Calculated properties

Formula, Space group, Method, Result
TiNb6Mn2, "C2/m, no. 12", r²SCAN, unit cell volume (Z = 2) 304.2 Å³
Ru3Al2Si, "P4/mmm, no. 123", r²SCAN, volume of the conventional unit cell 77.38 Å³; number of atoms in the cell 6; volume per atom 12.90 Å³
alpha-ThSi2-type LaSi2, I41/amd, PBE, unit cell volume 261.4 Å³; number of formula units Z 4
Ta7Te4, "Amm2, no. 38", r²SCAN+rVV10, unit-cell volume 530.9 Å³; number of formula units Z 2
AgGe3Te4, "Pm, no. 6", r²SCAN+rVV10, cell volume 206.4 Å³; number of formula units Z 1; volume per atom 25.80 Å³
NbWMoReS8, Pmm2, r²SCAN+rVV10, unit cell volume (12 atoms) 217.1 Å³; volume per atom 18.09 Å³
MgHfPd, "P4/nmm, no. 129", HSEsol, unit-cell volume (6 atoms) 108.6 Å³; volume per atom 18.10 Å³
Ru6CoSi7, "P4/mmm, no. 123", HSE06, cell volume 167.2 Å³; number of atoms in the cell 14
MoMnAl2, P4mm, r²SCAN, unit cell volume 54.36 Å³; number of atoms in the cell 4
In2TiOBr4, P4mm, r²SCAN+rVV10, volume of the conventional unit cell 223.9 Å³; number of atoms in the cell 8
Ni4B2P, "Pnma, no. 62", r²SCAN, unit cell volume 257.6 Å³; number of atoms in the cell 28
TlBiSb, P-6m2, r²SCAN+rVV10, volume of the unit cell (Z = 1) 89.94 Å³; volume per atom 29.98 Å³